cubic Rb3SbTe4 [I-43m, #217] | r2SCAN+rVV10 | volume of the unit cell: 660.0 Å³ | number of atoms in the cell: 16
tetragonal CH3LaO7S [P4_3, #78] | r2SCAN+rVV10 | unit-cell volume (Z = 4): 564.7 Å³ | volume per atom: 10.86 Å³